DFT (r2SCAN) run on AgAuTe (F-43m) finished: distance between the nearest silver and gold atoms = 2.85 Å, distance between the nearest gold and tellurium atoms = 2.85 Å
DD-RSH-CAM run on Ruddlesden–Popper Ba3O7Zr2, H_i center finished: (+/-) charge transition level above the VBM = 4.24 eV, (+/-) charge transition level below the CBM = 1.69 eV
WC run on Cl4HgK2 (C2/m, monoclinic), (010) surface plane, 4.2 Å slab finished: surface ionization energy = 6.90 eV
hybrid DFT (HSE06) run on Rb2CmF6 (P-62m) finished: computed minimum direct energy gap = 1.95 eV
DFT (PBEsol) run on ordered Zn0.5Cd0.5SnO3 (R3, rhombohedral) finished: lowest ω_opt(Γ) (< 0 if imaginary) = 97.50 1/cm
r2SCAN+rVV10 run on hexagonal WSe2 (0001)/rhombohedral MoS2 (0001) stack finished: work of separation = 0.36 J/m^2, closest atomic contact across the interface = 3.65 Å, interfacial dipole = -0.12 eV
r2SCAN+U run on CrO6VZr (P42nm, tetragonal) finished: electric field gradient (EFG) Vzz at chromium nuclei = 2.54 ×10²¹ V/m², Cr-site field-gradient asymmetry parameter = 0.43, Cr NQCC (absolute value) = 9.22 MHz, max. NQR freq. (Cr) = 4.75 MHz, electric field gradient (EFG) Vzz at zirconium nuclei = 5.85 ×10²¹ V/m², Zr-site field-gradient asymmetry parameter = 0.21
HSE06+D3(BJ) run on Br6MgTh (C2/m, monoclinic) finished: conduction-band effective mass = 0.86 m_e
r2SCAN+rVV10 run on As4Ba4Ta (P42/nmc, tetragonal) finished: computed band gap Eg = 0.00 eV
DFT (r2SCAN) run on Ge2KN3 (Cmc21, orthorhombic) finished: G = 88 GPa, E = 223 GPa
r2SCAN with spin–orbit coupling run on Ba3P4 (Fdd2, orthorhombic), hole carriers (remark: The undoped crystal's own electrons and holes change the coefficient by 10 μV/K or more up to 10¹⁸ per cm³ at 600 K and up to 10¹⁹ at 900 K, and the second set's often at heavier doping and lower temperature too. Those values, of which some even have their sign reversed, hang on the gap, and on giving electrons and holes the same relaxation time. r2SCAN usually makes a gap too narrow. HSE06 gives these bands a gap of 1.09 eV) finished: peak thermoelectric power factor per relaxation time at 600 K = 16 ×10¹⁰ W/(m K² s), peak thermoelectric power factor per relaxation time at 900 K = 22 ×10¹⁰ W/(m K² s)
hybrid DFT (HSE06) run on zircon-type hafnium orthosilicate, Al_Si-Al_Si complex finished: E_bind for Fermi energy at mid-gap (positive = bound) = -0.25 eV, E_bind for Fermi energy at the conduction band edge (positive = bound) = -0.25 eV, E_bind for neutral pair from neutral constituents (positive = bound) = 0.85 eV
r2SCAN+rVV10 run on C26H32Cl2MnN4O2 (P-1, triclinic) finished: distance between the nearest hydrogen and oxygen atoms = 0.98 Å, distance between the nearest nitrogen and hydrogen atoms = 1.01 Å, distance between the nearest hydrogen and carbon atoms = 1.08 Å, first-neighbor distance r(C–C) = 1.39 Å, distance between the nearest hydrogen and chlorine atoms = 2.12 Å, distance between the nearest manganese and oxygen atoms = 2.16 Å
DFT (r2SCAN) run on AlLaNpO6 (P-31c, trigonal) finished: distance between the nearest aluminum and oxygen atoms = 1.93 Å, distance between the nearest neptunium and oxygen atoms = 2.06 Å, distance between the nearest lanthanum and oxygen atoms = 2.45 Å
r2SCAN with HSE06 band edges run on ordered BeGe0.5Si0.5P2 (I-4, tetragonal), V_P center, at the chemical potential limit most favorable to the defect finished: defect formation enthalpy with the Fermi energy at midgap = 2.42 eV
DFT (r2SCAN) run on Hf2N5ScSrY (R3m, rhombohedral) finished: average volume per atom = 13.1 Å3/atom